DFT results

| Crystal | Symmetry | System | Method | Remark | Result |
|---|---|---|---|---|---|
| NaReO2F4 | P-42_1m | - | r2SCAN+rVV10 | - | electron density of states mass 22 m_e; effective density of conduction states at 300 K 2.6e+21 per cm³; distance to the next conduction band 0.00 eV; distance to the next valence band 0.00 eV |
| SrGa2Ge2O8 | P2_1/c | small hole polaron | r2SCAN | - | trapping energy 0.90 eV; level above valence band 2.20 eV; distortion energy 1.30 eV |
| Cs2GeTeS2 | C2/m | - | HSE06 | - | theoretical band gap 2.52 eV |
| Y3BO6 | Pnma | (110) facet | r2SCAN | - | surface energy 1.16 J/m² |
| YB4 | P4/mbm | vanadium incorporated on the Y sublattice, 1 in 8 | PBEsol | - | density of states within about 0.4 eV of the Fermi level 0.171 states/eV per atom; spin polarisation near the Fermi level 22.66 % |
| Y3Ag2Al7 | R-3m | dilute solid solution of tin | r2SCAN | it replaces Al | heat of solution at saturation 0.42 eV; change of volume 7.3 Å³ per solute atom |
| NaLiCdSnTe4 | I-4 | - | SOGGA11 | - | hole mass (harmonic mean over directions) 0.627 m_e |
| FeCl2F | Immm | - | r2SCAN+U+rVV10 | - | largest atomic moment 3.84 μB; magnetisation 0.00 T; lead of parallel spins over the best other order -97 meV per magnetic atom |